DFT results

1. trigonal MnTiAsSb (P3m1): LDA (remark: another spin order may be lower) magnetic moment 3.48 μB per formula unit
2. triclinic C14H10N2O6V (P-1): r2SCAN+rVV10 total magnetic moment per formula unit 1.00 Bohr magnetons
3. orthorhombic MoO2 (Pnma): r2SCAN+U magnetic moment per formula unit 2.00 μB
4. Mn3Pt (Pm-3m): r2SCAN+rVV10 (remark: not the ground state) total magnetic moment per formula unit 12.23 Bohr magnetons
5. monoclinic Hf3MoSi4 (Pm): PBEsol total magnetic moment per formula unit 0.41 μB
6. triclinic Hg8Mo3O13 (P-1): r2SCAN+rVV10 magnetic moment 0.00 μB per formula unit
7. orthorhombic Mg2MnGaN4 (Pmn21): r2SCAN total magnetic moment per formula unit 2.0 Bohr magnetons
8. cubic RbMnC3N3 (Fm-3m): r2SCAN (remark: another spin order may be lower) net moment per formula unit 1.00 μB
9. orthorhombic Mn2BiSb (Pmmn): r2SCAN total spin moment 7.69 μB per formula unit
10. Mn4Pt2Zn2C (P4/mmm): r2SCAN total magnetic moment per formula unit 0.00 Bohr magnetons
11. Ti2SiO5 (I41/amd): r2SCAN+U magnetic moment per formula unit 0.00 μB
12. monoclinic NdThGeTaO8 (C2): r2SCAN (remark: 4f moments left out) magnetic moment 0.00 μB per formula unit
13. monoclinic FeCo3Pt3 (Cm): HSE06 (remark: another spin order may be lower) magnetic moment 10.56 μB/formula unit
14. cubic LuBi (Pm-3m): r2SCAN total spin moment per formula unit 0.00 μB
15. monoclinic Sc2InCl4F3 (P2/m): r2SCAN+rVV10 total magnetic moment per formula unit 0.00 μB
16. triclinic Li3La5Bi3FeV4O24 (P1): HSE06 (remark: the magnetic order is undecided) magnetic moment 0.00 μB/formula unit